Q: What does r2SCAN with HSE06 band edges give for Y vacancy in CaY2S4 in Pnma (site 4c at 0.39 0.25 0.92, in the growth that favours it most) (remark: further charges may be stable)?
A: The midgap formation energy is 2.58 eV.

Task: estimate the r2SCAN with HSE06 band edges result for a Co-for-Sn substitution ($\mathrm{Co_{Sn}}$) in beta-NaFeO2-type magnesium tin nitride (μ$_i$ fixed by the host's decomposition phases).
Answer: midgap formation energy 2.38 eV

Task: estimate the r2SCAN with HSE06 band edges result for a Sc-on-Sr antisite defect ($\mathrm{Sc_{Sr}}$) in orthorhombic SrSc$_2$S$_4$ in Pnma, #62 (growth conditions most conducive to defect formation) (remark: further charges may be stable).
Answer: midgap formation energy 0.48 eV

Task: estimate the r2SCAN with HSE06 band edges result for N on S's site in chalcopyrite AgAlS2 in I-42d (in the growth that favours it most) (remark: further charges may be stable).
Answer: midgap formation energy 2.04 eV

Task: estimate the r2SCAN with HSE06 band edges result for Li on Sr's site in Sr2Pt(OH)8 in P21/c (in the growth that favours it most) (remark: further charges may be stable).
Answer: midgap formation energy 0.87 eV

Q: What does r2SCAN with HSE06 band edges give for O vacancy in In(SeO3)(OH) in P-1 (site 2i at 0.14 0.16 0.71, in the growth that favours it most) (remark: further charges may be stable)?
A: The midgap formation energy is 1.48 eV.

Task: estimate the r2SCAN+rVV10 with HSE06 band edges result for S on W's site in 2H-WS2 in P63/mmc (in the growth that favours it most).
Answer: midgap formation energy 3.39 eV

Q: What does r2SCAN+rVV10 with HSE06 band edges give for interstitial Sb in InAlSb2 in R3m (in the growth that favours it most)?
A: The midgap formation energy is 2.81 eV.

Task: estimate the r2SCAN+rVV10 with HSE06 band edges result for an As-on-O antisite defect ($\mathrm{As_{O}}$) in tetragonal Sr$_4$SbAsO in I4mm, #107 (growth conditions most conducive to defect formation).
Answer: midgap formation energy 2.76 eV

Q: What does r2SCAN with HSE06 band edges give for Mg on Al's site in calcium ferrite-type MgAl2O4 in Pnma (site 4c at 0.06 0.25 0.38, in the growth that favours it most) (remark: further charges may be stable)?
A: The midgap formation energy is -0.56 eV.

Q: What does r2SCAN+rVV10 with HSE06 band edges give for interstitial Li in trigonal Te in P3121 (in the growth that favours it most)?
A: The midgap formation energy is 0.78 eV.

Q: What does r2SCAN with HSE06 band edges give for a Cu vacancy ($\mathrm{V_{Cu}}$) in tetragonal La$_2$Cu$_2$O$_2$TeS in P4mm, #99 (growth conditions most conducive to defect formation)?
A: The midgap formation energy is -0.64 eV.

Task: estimate the r2SCAN+rVV10 with HSE06 band edges result for a Li-for-Hg substitution ($\mathrm{Li_{Hg}}$) in orthorhombic ordered Hg$_{0.5}$Cd$_{0.5}$Te in Pmn2$_1$, #31 (growth conditions most conducive to defect formation).
Answer: midgap formation energy 0.27 eV

Q: What does r2SCAN with HSE06 band edges give for N on C's site in SiC in P63mc (site 2a at 0 0 0.3, in the growth that favours it most) (remark: further charges may be stable)?
A: The midgap formation energy is 0.14 eV.

Q: What does r2SCAN with HSE06 band edges give for a Li-for-Sr substitution ($\mathrm{Li_{Sr}}$) in monoclinic Sr$_2$Bi$_2$O$_5$ in P2$_1$/m, #11 (Wyckoff position 2e (0.11, 0.25, 0.15), at the chemical potential limit most favorable to the defect) (remark: further charges may be stable)?
A: The midgap formation energy is 1.75 eV.

Q: What does r2SCAN with HSE06 band edges give for Te vacancy in γ-TeO2 in P212121 (in the growth that favours it most)?
A: The midgap formation energy is 2.87 eV.

Q: What does r2SCAN with HSE06 band edges give for a P-for-C substitution ($\mathrm{P_{C}}$) in cubic Sc$_4$C$_3$ in I$\bar{4}$3d, #220 (growth conditions most conducive to defect formation) (remark: further charges may be stable)?
A: The midgap formation energy is 1.50 eV.

Task: estimate the r2SCAN with HSE06 band edges result for a H interstitial defect ($\mathrm{H_{i}}$) in orthorhombic AgNb$_3$O$_8$ in Ibam, #72 (μ$_i$ fixed by the host's decomposition phases) (remark: further charges may be stable).
Answer: midgap formation energy 0.88 eV

Q: What does r2SCAN+rVV10 with HSE06 band edges give for a N-for-Se substitution ($\mathrm{N_{Se}}$) in trigonal Ra$_2$SrSe$_3$ in P$\bar{3}$m1, #164 (Wyckoff site 1b, x = 0, y = 0, z = 0.5, growth conditions minimizing the defect formation energy)?
A: The midgap formation energy is 1.74 eV.

Q: What does r2SCAN+rVV10 with HSE06 band edges give for a Te-on-Hg antisite defect ($\mathrm{Te_{Hg}}$) in monoclinic Mg$_2$HgTe$_3$ in Cc, #9 (growth conditions most conducive to defect formation)?
A: The midgap formation energy is 1.65 eV.

Task: estimate the r2SCAN with HSE06 band edges result for a vanadium-for-Mg substitution in orthorhombic Cu$_2$MgSiSe$_2$S$_2$ in Fmm2, #42 (growth conditions most conducive to defect formation) (remark: further charges may be stable).
Answer: midgap formation energy 1.10 eV

Q: What does r2SCAN+rVV10 with HSE06 band edges give for interstitial Ta in Ta2PdS6 in C2/m (in the growth that favours it most) (remark: further charges may be stable)?
A: The midgap formation energy is 1.85 eV.

Task: estimate the r2SCAN with HSE06 band edges result for Ag vacancy in AgPtO2 in P2/m (site 1c at 0 0 0.5, in equilibrium with the phases into which the crystal would decompose) (remark: further charges may be stable).
Answer: midgap formation energy 0.43 eV

Task: estimate the r2SCAN+rVV10 with HSE06 band edges result for an As-on-Se antisite defect ($\mathrm{As_{Se}}$) in rhombohedral CdAlAsSe in R3m, #160 (growth conditions most conducive to defect formation) (remark: further charges may be stable).
Answer: midgap formation energy 0.51 eV